First-principles data

| Formula | Method | Remark | Lattice thermal conductivity at room temperature [W/mK] |
|---|---|---|---|
| amorphous iron-cobalt-phosphorus (41 at.% Fe, 38 at.% Co and 21 at.% P) | DFT-r2SCAN | a learned potential made the glass; this method failed its lab check | 0.83 |
| amorphous Co47Fe34B19 | DFT-r2SCAN | a learned potential made the glass; this method failed its lab check | 0.95 |